Computed values

[Stillinger-Weber (force field)] Zn2Cd4SeTe5 [P3m1], +3% (0001) biaxial strain: E_strain = 15.79 meV atom⁻¹, direction-averaged in-plane stress σ_ip (positive for tension) = 2.649 GPa
[SevenNet-0 (machine-learned potential)] CrRu2MgZn [Pmmn], +2.25% (100) biaxial strain: E_strain = 8.509 meV atom⁻¹, direction-averaged in-plane stress σ_ip (positive for tension) = 3.773 GPa
[DFT-PBEsol] Al3PAsSb [Cm], +2.25% shear strain between [010] and [001]: E_strain = 1.495 meV atom⁻¹, shear component of the stress tensor = 0.888 GPa
[DFT-PBEsol] TiRh4Zn2Ge [P4/mmm], -2% (001) biaxial strain (remark: doubtful): E_strain = 6.158 meV atom⁻¹
[revTPSS] tantalum monophosphide [I4_1md], uniaxial [001] strain of -2.4%: E_strain = 6.740 meV atom⁻¹, σ (uniaxial, tension positive) = -5.882 GPa
[DFT (r2SCAN)] Al4AsSb3 [P3m1], +1.5% uniaxial strain along [0001]: E_strain = 2.264 meV atom⁻¹, σ (uniaxial, tension positive) = 1.734 GPa
[rigid-ion Morse (force field)] anatase (titanium(IV) oxide), uniaxial [100] strain of -1.5%: E_strain = 2.000 meV atom⁻¹, σ (uniaxial, tension positive) = -3.758 GPa
[MACE-MPA-0+D3(BJ) (machine-learned potential)] Ga2PAs [P3m1], shear strain of +1.12% between the [11-20] and [1-100] directions: E_strain = 0.305 meV atom⁻¹, shear component of the stress tensor = 0.402 GPa
[MACE-MPA-0 (machine-learned potential)] Sr2RuAlO6 [Fm-3m], +2% biaxial strain in the (001) plane, other dimensions held (remark: not the ground state): E_strain = 9.896 meV atom⁻¹, direction-averaged in-plane stress σ_ip (positive for tension) = 6.376 GPa
[DFT-PBEsol] Cd3HgS4 [R3m], (11-20) in-plane biaxial strain of +3%, no out-of-plane cell relaxation (remark: doubtful: two programs disagree under PBEsol): E_strain = 16.89 meV atom⁻¹
[PET-OMat-S+D3(BJ) (machine-learned potential)] Ga3Al3TeSe2S3 [P31m], (0001) in-plane biaxial strain of +2%, no out-of-plane cell relaxation: E_strain = 7.228 meV atom⁻¹, direction-averaged in-plane stress σ_ip (positive for tension) = 2.285 GPa
[MACE-MPA-0+D3(BJ) (machine-learned potential)] zinc metasilicate ilmenite, uniaxial [0001] strain of +2.4%: E_strain = 4.117 meV atom⁻¹, σ (uniaxial, tension positive) = 5.951 GPa
[DFT (r2SCAN)] C13H11Br2N2Sb [Cm], +2% biaxial strain in the (001) plane: E_strain = 0.364 meV atom⁻¹, direction-averaged in-plane stress σ_ip (positive for tension) = 0.205 GPa
[mBEEF] zinc carbodiimide [R-3m], (11-20) in-plane biaxial strain of -2.4%, no out-of-plane cell relaxation: E_strain = 10.83 meV atom⁻¹, direction-averaged in-plane stress σ_ip (positive for tension) = -9.381 GPa
[rVV10+SOC] Ba2HfS2Se2 [I4/mmm], (001) in-plane biaxial strain of +2.4%, no out-of-plane cell relaxation: E_strain = 14.64 meV atom⁻¹, direction-averaged in-plane stress σ_ip (positive for tension) = 3.123 GPa
[mBEEF] trimagnesium diphosphide [C2/m], -0.8% (001) biaxial strain: E_strain = 1.191 meV atom⁻¹, direction-averaged in-plane stress σ_ip (positive for tension) = -1.168 GPa
[MACE-MPA-0 (machine-learned potential)] In4NAs3 [Amm2], -2.25% (001) biaxial strain: E_strain = 4.822 meV atom⁻¹, direction-averaged in-plane stress σ_ip (positive for tension) = -1.369 GPa
[DFT-PBEsol] Hf2N2S [Immm], ε = -3.6% along [010], all other strain components zero (remark: doubtful): E_strain = 20.89 meV atom⁻¹
[DFT-PBEsol] Zr2N2Se [P6_3/mmc], -0.5% (0001) biaxial strain: E_strain = 0.792 meV atom⁻¹, direction-averaged in-plane stress σ_ip (positive for tension) = -1.717 GPa
[vdW-DF-C09] cubic perovskite caesium lead chloride, +1% (001) biaxial strain: E_strain = 1.555 meV atom⁻¹, direction-averaged in-plane stress σ_ip (positive for tension) = 0.683 GPa
[DFT (r2SCAN)] RbLiGeF6 [P312], shear strain of +2.4% between the [0001] and [1-100] directions: E_strain = 0.430 meV atom⁻¹, shear component of the stress tensor = 0.372 GPa
[PET-MAD-S 1.6+D3(BJ) (machine-learned potential)] RaMgPH [P3m1], -0.5% biaxial strain in the (0001) plane: E_strain = 0.270 meV atom⁻¹, direction-averaged in-plane stress σ_ip (positive for tension) = -0.387 GPa
[PET-OMAD-S (machine-learned potential)] InAl2NP2 [I-4m2], shear strain of +2.25% between the [100] and [001] directions: E_strain = 0.657 meV atom⁻¹, shear component of the stress tensor = 0.895 GPa
[MACE-MPA-0 (machine-learned potential)] PdNiF6 [R-3], shear strain of +2.25% between the [0001] and [11-20] directions: E_strain = 0.994 meV atom⁻¹, shear component of the stress tensor = 1.098 GPa